## triclinic ordered In2STe1.5Se0.5 (No. 1)
PBEsol results
unit-cell volume (10 atoms): 310.7 Å³
volume per atom: 31.07 Å³

## tetragonal Ho2NiPd2Sb2 (No. 115)
PBEsol results
unit-cell volume (7 atoms): 135.5 Å³

## monoclinic BiSbAs2 (No. 6)
r²SCAN results
unit-cell volume: 111.3 Å³
number of atoms in the cell: 4

## rhombohedral MgMn6Se5Te2 (No. 160)
PET-OMat-S (machine-learned potential) results
unit-cell volume (hexagonal axes): 1171 Å³
number of atoms in the cell: 42

## TaNbIrAl3 (P63mc)
r²SCAN results
unit-cell volume (12 atoms): 184.1 Å³
volume per atom: 15.34 Å³

## Mg2ThSiN4 (P3121)
r²SCAN results
unit-cell volume (Z = 3): 310.1 Å³

## Nb (Fm-3m)
PBE results
unit-cell volume: 74.61 Å³
number of atoms in the cell: 4

## cubic LiMgAuSn (No. 216)
r²SCAN results
unit-cell volume (16 atoms): 298.9 Å³

## cubic Sr2SnBiO6 (No. 225)
r²SCAN results
unit-cell volume: 594.3 Å³
number of atoms in the cell: 40
volume per atom: 14.86 Å³

## orthorhombic Zr2Pd2Au (No. 63)
r²SCAN results
unit-cell volume: 366.4 Å³
number of formula units Z: 4

## β-silicon nitride
PET-MAD-S 1.6 (machine-learned potential) results
unit-cell volume (Z = 2): 145.5 Å³
volume per atom: 10.39 Å³

## orthorhombic ordered Ge0.25Sn0.25Si0.5O2 (No. 47)
SevenNet-0 (machine-learned potential) results
unit-cell volume: 115.7 Å³
number of atoms in the cell: 12
volume per atom: 9.645 Å³

## monoclinic Bi5CuS8 (No. 12)
r2SCAN+rVV10 results
unit-cell volume (28 atoms): 677.3 Å³
volume per atom: 24.19 Å³

## tetragonal CsBr2F (No. 123)
PET-MAD-S 1.6 (machine-learned potential) results
unit-cell volume: 134.6 Å³
number of formula units Z: 1
volume per atom: 33.64 Å³

## orthorhombic Se (selenium) (No. 63)
OFR2 results
unit-cell volume: 269.7 Å³
number of atoms in the cell: 12

## LiCuS (F-43m)
PET-OMat-S (machine-learned potential) results
unit-cell volume: 170.9 Å³
number of atoms in the cell: 12
volume per atom: 14.24 Å³

## hexagonal MgNi2In (No. 194)
PET-OMat-S (machine-learned potential) results
unit-cell volume: 123.4 Å³
number of formula units Z: 2

## cubic PdGaSn (No. 216)
PET-OMAD-S (machine-learned potential) results
unit-cell volume (12 atoms): 235.4 Å³

## trigonal GeSc4STe6 (No. 164)
rVV10 results
unit-cell volume (Z = 1): 343.1 Å³

## monoclinic ordered Ba2.5Sr0.5MgSi2O8 (No. 13)
PBE0 results
unit-cell volume: 789.6 Å³
number of atoms in the cell: 56
volume per atom: 14.10 Å³

## trigonal MgZn7S7Se (No. 156)
r²SCAN results
unit-cell volume: 324.9 Å³
number of formula units Z: 1

## orthorhombic Ba2In2AsP (No. 31)
SevenNet-0 (machine-learned potential) results
unit-cell volume: 389.8 Å³
number of formula units Z: 2

## orthorhombic PtNiSi2 (No. 26)
PBE results
unit-cell volume: 110.1 Å³
number of atoms in the cell: 8

## monoclinic ZrSn2SSe5 (No. 8)
HSE06+D3 results
unit-cell volume: 472.8 Å³
number of formula units Z: 2